First-principles data

r²SCAN gives Ba2AgZn7 [P-4m2] an energy above hull of 74 meV/atom, a cohesive energy of 1.91 eV/atom, a states at Fermi level of 0.65 per eV per atom, an unenhanced Sommerfeld coefficient of 15.3 mJ/(mol K²) and a density of 6.27 g/cm³.
r²SCAN gives Cu2 In1 La1 [No. 51] an energy above hull of 35 meV/atom, a cohesive energy of 3.86 eV/atom, a states at Fermi level of 0.73 per eV per atom, an unenhanced Sommerfeld coefficient of 6.92 mJ/(mol K²) and a density of 7.64 g/cm³.
r²SCAN predicts that Cr1 Cu1 Rh2 [No. 123] has an energy above hull of 56 meV/atom, a cohesive energy of 4.62 eV/atom, a states at Fermi level of 0.81 per eV per atom, an unenhanced Sommerfeld coefficient of 7.60 mJ/(mol K²) and a density of 10.19 g/cm³.
r²SCAN predicts that Pd2 Sn2 Sr1 [No. 12] has an energy above hull of 11 meV/atom, a cohesive energy of 4.04 eV/atom, a states at Fermi level of 0.37 per eV per atom, an unenhanced Sommerfeld coefficient of 4.40 mJ/(mol K²), a density of 7.47 g/cm³ and a formation energy with spin-orbit coupling of -0.732 eV/atom.
r²SCAN predicts that Nb1 Ni14 Ta1 [No. 123] has an energy above hull of 33 meV/atom, a cohesive energy of 5.09 eV/atom, a states at Fermi level of 0.75 per eV per atom, an unenhanced Sommerfeld coefficient of 28.2 mJ/(mol K²), a density of 10.06 g/cm³ and a formation energy with spin-orbit coupling of -0.124 eV/atom.
r2SCAN+rVV10 gives K3 P2 [No. 15] an energy above hull of 39 meV/atom, a cohesive energy of 2.44 eV/atom, a states at Fermi level of 0.68 per eV per atom, an unenhanced Sommerfeld coefficient of 7.95 mJ/(mol K²) and a density of 2.03 g/cm³.
r²SCAN predicts that Mg2 P1 Pd8 [No. 123] has an energy above hull of 6 meV/atom, a cohesive energy of 4.15 eV/atom, a states at Fermi level of 0.44 per eV per atom, an unenhanced Sommerfeld coefficient of 11.3 mJ/(mol K²) and a density of 9.29 g/cm³.
r²SCAN gives Ga1 Ge2 Sr8 [No. 12] an energy above hull of 78 meV/atom, a cohesive energy of 2.64 eV/atom, a states at Fermi level of 0.37 per eV per atom, an unenhanced Sommerfeld coefficient of 9.6 mJ/(mol K²) and a density of 3.68 g/cm³.
r²SCAN gives Ga4 Mg4 Sr3 [No. 71] an energy above hull of 59 meV/atom, a cohesive energy of 2.47 eV/atom, a states at Fermi level of 0.48 per eV per atom, an unenhanced Sommerfeld coefficient of 12.5 mJ/(mol K²) and a density of 3.64 g/cm³.
r²SCAN gives Co5 Ir4 [No. 139] an energy above hull of 71 meV/atom, a cohesive energy of 5.72 eV/atom, a states at Fermi level of 1.08 per eV per atom, an unenhanced Sommerfeld coefficient of 22.95 mJ/(mol K²), a density of 15.6 g/cm³ and a formation energy with spin-orbit coupling of 0.064 eV/atom.
r2SCAN+U predicts that Br12 Ce7 Ir1 [No. 148] has an energy above hull of 6 meV/atom, a states at Fermi level of 0.51 per eV per atom, an unenhanced Sommerfeld coefficient of 24.2 mJ/(mol K²) and a density of 4.75 g/cm³.
r²SCAN gives Mo1 Nb1 W2 [No. 71] an energy above hull of 9 meV/atom, a cohesive energy of 7.08 eV/atom, a states at Fermi level of 0.40 per eV per atom, an unenhanced Sommerfeld coefficient of 3.76 mJ/(mol K²), a density of 14.2 g/cm³ and a formation energy with spin-orbit coupling of -0.069 eV/atom.
r²SCAN predicts that Nb12 Pt3 Rh1 [No. 47] has an energy above hull of 0.0 meV/atom, a cohesive energy of 6.65 eV/atom, a states at Fermi level of 1.10 per eV per atom, an unenhanced Sommerfeld coefficient of 41.6 mJ/(mol K²), a density of 10.86 g/cm³ and a formation energy with spin-orbit coupling of -0.431 eV/atom.
r2SCAN+rVV10 gives As2 Bi1 La4 Sb1 [No. 10] an energy above hull of 20 meV/atom, a cohesive energy of 5.15 eV/atom, a states at Fermi level of 0.06 per eV per atom, an unenhanced Sommerfeld coefficient of 1.20 mJ/(mol K²), a density of 6.65 g/cm³ and a formation energy with spin-orbit coupling of -1.606 eV/atom.
r²SCAN gives As1 Sb1 Zr2 [No. 160] an energy above hull of 47 meV/atom, a cohesive energy of 5.29 eV/atom, a states at Fermi level of 0.10 per eV per atom, an unenhanced Sommerfeld coefficient of 1.00 mJ/(mol K²), a density of 7.03 g/cm³ and a formation energy with spin-orbit coupling of -1.092 eV/atom.
r²SCAN gives Ba3 Ga2 Zn4 [No. 12] an energy above hull of 53 meV/atom, a cohesive energy of 2.27 eV/atom, a states at Fermi level of 0.80 per eV per atom, an unenhanced Sommerfeld coefficient of 17.01 mJ/(mol K²) and a density of 5.24 g/cm³.
r²SCAN predicts that F9 Pa2 [No. 217] has an energy above hull of 0.0 meV/atom, a cohesive energy of 6.01 eV/atom, a states at Fermi level of 0.65 per eV per atom, an unenhanced Sommerfeld coefficient of 16.9 mJ/(mol K²), a density of 6.81 g/cm³ and a formation energy with spin-orbit coupling of -4.143 eV/atom. Experiment gives F9 Pa2 (I-43m) a density of 6.83 g/cm³ (bcc).
r²SCAN gives Pd4AgAu [P2/c] an energy above hull of 43 meV/atom, a cohesive energy of 3.81 eV/atom, a states at Fermi level of 1.22 per eV per atom, an unenhanced Sommerfeld coefficient of 17.22 mJ/(mol K²), a density of 12.82 g/cm³ and a formation energy with spin-orbit coupling of -0.032 eV/atom.
r²SCAN gives Cu1 In1 Mg2 [No. 38] an energy above hull of 79 meV/atom, a cohesive energy of 2.48 eV/atom, a states at Fermi level of 0.30 per eV per atom, an unenhanced Sommerfeld coefficient of 2.84 mJ/(mol K²) and a density of 4.88 g/cm³.
r²SCAN gives Co3 Fe13 [No. 123] an energy above hull of 7 meV/atom, a cohesive energy of 4.77 eV/atom, a states at Fermi level of 0.45 per eV per atom, an unenhanced Sommerfeld coefficient of 17.0 mJ/(mol K²) and a density of 8.15 g/cm³.
r²SCAN gives Pt4Cu [I4/m] an energy above hull of 32 meV/atom, a cohesive energy of 5.41 eV/atom, a states at Fermi level of 1.30 per eV per atom, an unenhanced Sommerfeld coefficient of 15.30 mJ/(mol K²), a density of 19.16 g/cm³ and a formation energy with spin-orbit coupling of -0.082 eV/atom.
r²SCAN predicts that Co2 Sb1 Te1 [No. 187] has an energy above hull of 114 meV/atom, a cohesive energy of 3.59 eV/atom, a states at Fermi level of 0.52 per eV per atom, an unenhanced Sommerfeld coefficient of 4.92 mJ/(mol K²), a density of 8.34 g/cm³ and a formation energy with spin-orbit coupling of -0.015 eV/atom.
r2SCAN+rVV10 gives Co2 Pd1 Te6 [No. 162] an energy above hull of 7 meV/atom, a cohesive energy of 3.51 eV/atom, a states at Fermi level of 0.45 per eV per atom, an unenhanced Sommerfeld coefficient of 9.54 mJ/(mol K²), a density of 7.91 g/cm³ and a formation energy with spin-orbit coupling of -0.237 eV/atom.
r²SCAN gives Mo6 Se8 Yb1 [No. 148] an energy above hull of 0.0 meV/atom, a cohesive energy of 4.56 eV/atom, a states at Fermi level of 0.86 per eV per atom, an unenhanced Sommerfeld coefficient of 30.3 mJ/(mol K²), a density of 7.34 g/cm³ and a formation energy with spin-orbit coupling of -0.825 eV/atom.